Calculated properties

Fe2Co3Pt (P4mm, tetragonal) by DFT-HSE06 (remark: doubtful: the cell isn't fully relaxed; another spin order may be lower) -> net magnetic moment 12.84 μB/formula unit
Na3Sc8Zr3S16 (P63/mmc, hexagonal) by DFT-r2SCAN -> magnetic moment 0.00 μB/formula unit